First-principles data

crystal  space group  method  result
potassium calcium bismuth arsenide K2Ca2BiAs  P4mm, #99  MACE-MPA-0 (machine-learned potential)  unit-cell volume (6 atoms) 218.8 Å³
strontium gadolinium copper selenide SrGdCuSe3  Pnma, #62  r²SCAN+rVV10  unit cell volume (Z = 4) 587.0 Å³
Sr3AlN3  P63/m  DFT-r2SCAN  unit cell volume (14 atoms) 268.8 Å³
lanthanum rhodium platinum germanide La2Rh3PtGe4  P-4m2, #115  DFT-r2SCAN  conventional cell volume 187.6 Å³; number of atoms in the cell 10